formula & space group & case & experiment & functional & remark & conduction band minimum below the vacuum level [eV] \\
\hline
BeAg2I4 & I-42m & (101) surface, 16.7 Å film & - & r2SCAN+D4+SOC & - & 3.15 \\
ordered GaAs$_{0.875}$P$_{0.125}$(110) surface & F-43m & top layer Ga$_{4}$As$_{3}$P, then Ga$_{4}$As$_{4}$, from the bulk band edges & - & HSE & - & 3.83 \\
Cs$_{2}$RbBiF$_{6}$(100) surface & Fm-3m & top layer RbBiF$_{4}$, then F, from the bulk band edges & - & r²SCAN & - & -0.86 \\
Cu2InGaSe4 & I-42m & (102) surface, ending in Se over Cu2InGaSe2, from the bulk band edges & - & r²SCAN & - & 4.89 \\
antifluorite Rb2S & Fm-3m & (110) surface, ending in Rb2S over Rb2S, from the bulk band edges & - & HSE & - & 1.03 \\
Ba$_{2}$Ga$_{2}$SiO$_{7}$(001) surface & P2$_{1}$ & top layer BaO, then GaO, from the bulk band edges & - & r²SCAN & - & 1.59 \\
K$_{6}$HgSe$_{4}$(10-10) surface & P6$_{3}$mc & top layer K, then 2 K, from the bulk band edges & - & HSE & - & 1.18 \\
Pr$_{2}$Ta$_{2}$O$_{7}$Cl$_{2}$(010) surface & C2/m & top layer Pr$_{2}$Ta$_{2}$O$_{7}$Cl$_{2}$, then Pr$_{2}$Ta$_{2}$O$_{7}$Cl$_{2}$, from the bulk band edges & - & r²SCAN & 4f levels left out & 2.92 \\
c-Hf$_{3}$N$_{4}$(100) surface & - & top layer a half layer of Hf, then 2 N, from the bulk band edges & - & HSE & - & 2.04 \\
Ta$_{2}$O$_{5}$(110) surface & Pmmn & top layer O, then TaO, from the bulk band edges & Ta2O5 (phase not stated): surface electron affinity = 3.3 eV & r²SCAN & - & 4.06 \\
CsLiBaP$_{2}$O$_{7}$(001) surface & P2$_{1}$/c & top layer Cs, then O, from the bulk band edges & - & r²SCAN & - & -0.14 \\
pyrite-type MgTe$_{2}$(210) surface & Pa-3 & top layer a half layer of Mg, then Te, from the bulk band edges & - & r2SCAN+rVV10 & - & 4.10 \\